First-principles data

r2SCAN+U+rVV10 gives CrTa2F12 (P-1, triclinic) a vibrational entropy (50 K) of 51 J/(mol K), a vibrational entropy (100 K) of 136 J/(mol K), a vibrational entropy (200 K) of 285 J/(mol K), a vibrational entropy (298 K) of 398 J/(mol K), a vibrational entropy (600 K) of 630 J/(mol K) and a vibrational entropy (1000 K) of 814 J/(mol K).
r2SCAN gives Ta2Nb3Ru2 (C2/m, monoclinic) an energy above hull of 25 meV/atom, a cohesive energy of 7.11 eV/atom, a states at Fermi level of 0.51 per eV per atom, an unenhanced Sommerfeld coefficient of 8.40 mJ/(mol K²), a density of 12.02 g/cm³ and a formation energy with spin-orbit coupling of -0.288 eV/atom.
PBEsol predicts that Mn3Co (Pm-3m) (remark: doubtful) has a lowest optical phonon at the zone centre (negative if imaginary) of 139.8 cm⁻¹, a mean linear thermal expansion coefficient at 300 K of 9.066 10⁻⁶/K, a mean Grüneisen parameter at 300 K of 2.168, a heat capacity at constant pressure at 300 K of 96.88 J/(mol K) and an entropy at 298.15 K of 108.88 J/(mol K).
r2SCAN gives MgAu12Al6 (R-3) an energy above hull of 69 meV/atom, a cohesive energy of 3.69 eV/atom, a states at Fermi level of 0.28 per eV per atom, an unenhanced Sommerfeld coefficient of 12.5 mJ/(mol K²), a density of 12.76 g/cm³ and a formation energy with spin-orbit coupling of -0.324 eV/atom.
r2SCAN gives Fe3Si (Fm-3m, cubic) a vibrational entropy (50 K) of 5.2 J/(mol K), a vibrational entropy (100 K) of 23.6 J/(mol K), a vibrational entropy (200 K) of 66.8 J/(mol K), a vibrational entropy (298 K) of 100.4 J/(mol K), a vibrational entropy (600 K) of 166.0 J/(mol K) and a vibrational entropy (1000 K) of 216.0 J/(mol K). In experiments on it, the standard entropy is 24.8 cal/(mol K) (298 K).
PBEsol+DMFT predicts that FeIr4 (C2/m) has an electronic heat capacity coefficient γ of 24.540 mJ/(mol K²).
r2SCAN predicts that SrV2O6 (Pnma) has a vibrational entropy (50 K) of 10.8 J/(mol K), a vibrational entropy (100 K) of 43.2 J/(mol K), a vibrational entropy (200 K) of 113.4 J/(mol K), a vibrational entropy (298 K) of 172.8 J/(mol K), a vibrational entropy (600 K) of 303.3 J/(mol K) and a vibrational entropy (1000 K) of 411.3 J/(mol K).
r2SCAN predicts that scheelite-type YAsO4 (I41/a) has an isochoric heat capacity (50 K) of 12.0 J/(mol K), an isochoric heat capacity (100 K) of 42.0 J/(mol K), an isochoric heat capacity (200 K) of 84.6 J/(mol K), an isochoric heat capacity (298 K) of 108.0 J/(mol K), an isochoric heat capacity (600 K) of 135.6 J/(mol K) and an isochoric heat capacity (1000 K) of 144.0 J/(mol K). In experiments on YAsO4 (I41/amd), the heat capacity is 120.75 J/(mol K) (single crystal, 298.15 K).
r2SCAN predicts that MgTiRhAl (F-43m, cubic) has an isochoric heat capacity (50 K) of 14.8 J/(mol K), an isochoric heat capacity (100 K) of 45.2 J/(mol K), an isochoric heat capacity (200 K) of 77.2 J/(mol K), an isochoric heat capacity (298 K) of 88.4 J/(mol K), an isochoric heat capacity (600 K) of 96.8 J/(mol K) and an isochoric heat capacity (1000 K) of 98.8 J/(mol K).
r2SCAN gives CaMg3Ga2 (C2/m, monoclinic) an energy above hull of 26 meV/atom, a cohesive energy of 2.43 eV/atom, a states at Fermi level of 0.35 per eV per atom, an unenhanced Sommerfeld coefficient of 4.98 mJ/(mol K²) and a density of 3.06 g/cm³.
r2SCAN predicts that Ac3V2N6 (I4/mmm, tetragonal) has an energy above hull of 0.0 meV/atom, a cohesive energy of 5.84 eV/atom, a states at Fermi level of 0.23 per eV per atom, an unenhanced Sommerfeld coefficient of 5.9 mJ/(mol K²), a density of 8.75 g/cm³ and a formation energy with spin-orbit coupling of -1.416 eV/atom.
PBEsol+DMFT gives ZrPtNi4 (F-43m, cubic) an electronic heat capacity coefficient γ of 23.238 mJ/(mol K²).
PBEsol+DMFT gives CoNi5 (P-62m, hexagonal) (under biaxial strain of +2% in the (0001) plane) an electronic heat capacity coefficient γ of 155.64 mJ/(mol K²).
PBEsol+DMFT predicts that CrIr3 (Pm-3m, cubic) has an electronic heat capacity coefficient γ of 16.192 mJ/(mol K²).
PBEsol+DMFT gives IrCo2Cu2Al (Imm2, orthorhombic) (pressure: 6 GPa) an electronic heat capacity coefficient γ of 53.298 mJ/(mol K²).
PBEsol+DMFT gives Ta5NbAs2P4 (P1, triclinic) an electronic heat capacity coefficient γ of 0.65 mJ/(mol K²).
r2SCAN+rVV10 predicts that Rb3CuAu2Cl9 (P-3m1, trigonal) has an energy above hull of 27 meV/atom, a cohesive energy of 3.03 eV/atom, a states at Fermi level of 0.18 per eV per atom, an unenhanced Sommerfeld coefficient of 6.3 mJ/(mol K²), a density of 4.65 g/cm³ and a formation energy with spin-orbit coupling of -1.297 eV/atom.
r2SCAN predicts that Ta2Rh3 (Fdd2, orthorhombic) has an energy above hull of 73 meV/atom, a cohesive energy of 6.96 eV/atom, a states at Fermi level of 0.67 per eV per atom, an unenhanced Sommerfeld coefficient of 7.90 mJ/(mol K²), a density of 14.46 g/cm³ and a formation energy with spin-orbit coupling of -0.521 eV/atom.
r2SCAN predicts that Ti8Nb2Ir (C2/m) has an energy above hull of 22 meV/atom, a cohesive energy of 5.42 eV/atom, a states at Fermi level of 1.04 per eV per atom, an unenhanced Sommerfeld coefficient of 27.0 mJ/(mol K²), a density of 6.81 g/cm³ and a formation energy with spin-orbit coupling of -0.201 eV/atom.
r2SCAN+rVV10 predicts that Ba12Pt2Bi5 (C2/m, monoclinic) has an energy above hull of 100 meV/atom, a cohesive energy of 3.64 eV/atom, a states at Fermi level of 0.15 per eV per atom, an unenhanced Sommerfeld coefficient of 6.8 mJ/(mol K²), a density of 5.53 g/cm³ and a formation energy with spin-orbit coupling of -0.895 eV/atom.
r2SCAN predicts that Au7Zn2Ga (C2/c, monoclinic) has an energy above hull of 30 meV/atom, a cohesive energy of 3.11 eV/atom, a states at Fermi level of 0.27 per eV per atom, an unenhanced Sommerfeld coefficient of 6.3 mJ/(mol K²), a density of 15.66 g/cm³ and a formation energy with spin-orbit coupling of -0.138 eV/atom.
PBEsol+DMFT predicts that TaCo2B4 (Immm, orthorhombic) has an electronic heat capacity coefficient γ of 5.712 mJ/(mol K²).
r2SCAN predicts that V4CAs2N (P-3m1, trigonal) has an energy above hull of 87 meV/atom, a cohesive energy of 5.34 eV/atom, a states at Fermi level of 0.66 per eV per atom, an unenhanced Sommerfeld coefficient of 12.32 mJ/(mol K²) and a density of 6.65 g/cm³.
r2SCAN predicts that Sc5Ru4Pt (P4/mmm, tetragonal) has an energy above hull of 17 meV/atom, a cohesive energy of 5.86 eV/atom, a states at Fermi level of 0.50 per eV per atom, an unenhanced Sommerfeld coefficient of 11.8 mJ/(mol K²), a density of 8.29 g/cm³ and a formation energy with spin-orbit coupling of -0.749 eV/atom.
r2SCAN predicts that Ba2Cu4GeSb3 (P-4m2, tetragonal) has an energy above hull of 24 meV/atom, a cohesive energy of 3.62 eV/atom, a states at Fermi level of 0.33 per eV per atom, an unenhanced Sommerfeld coefficient of 7.8 mJ/(mol K²), a density of 7.08 g/cm³ and a formation energy with spin-orbit coupling of -0.503 eV/atom.
r2SCAN+rVV10 predicts that amorphous Al61Ti39 oxide (remark: a learned potential made the glass) has a vibrational entropy at 300 K of 1.73 k_B per atom and a zero-point energy of 84.5 meV/atom.
r2SCAN gives Zn2(SO3)(SO4) (P-1, triclinic) a vibrational entropy (50 K) of 19 J/(mol K), a vibrational entropy (100 K) of 63 J/(mol K), a vibrational entropy (200 K) of 145 J/(mol K), a vibrational entropy (298 K) of 213 J/(mol K), a vibrational entropy (600 K) of 364 J/(mol K) and a vibrational entropy (1000 K) of 493 J/(mol K).
r2SCAN gives LaRhPd2Al4 (R-3m, rhombohedral) an energy above hull of 89 meV/atom, a cohesive energy of 4.85 eV/atom, a states at Fermi level of 0.42 per eV per atom, an unenhanced Sommerfeld coefficient of 7.84 mJ/(mol K²) and a density of 6.48 g/cm³.
r2SCAN+U predicts that Sr2FeRhO6 (Fm-3m, cubic) has an energy above hull of 0.0 meV/atom, a states at Fermi level of 0.26 per eV per atom, an unenhanced Sommerfeld coefficient of 6.2 mJ/(mol K²) and a density of 5.92 g/cm³.
r2SCAN predicts that ScTi4In5 (P4/mmm, tetragonal) has an energy above hull of 11 meV/atom, a cohesive energy of 3.79 eV/atom, a states at Fermi level of 0.50 per eV per atom, an unenhanced Sommerfeld coefficient of 11.8 mJ/(mol K²) and a density of 6.82 g/cm³.
r2SCAN+rVV10 gives NaAg2IrBr8 (P-1, triclinic) an energy above hull of 13 meV/atom, a cohesive energy of 2.81 eV/atom, a states at Fermi level of 0.23 per eV per atom, an unenhanced Sommerfeld coefficient of 6.6 mJ/(mol K²), a density of 5.55 g/cm³ and a formation energy with spin-orbit coupling of -0.571 eV/atom.
PET-OMAD-S (machine-learned potential) gives GaB2NP2 (P3m1, trigonal) an entropy at 298.15 K of 77.88 J/(mol K).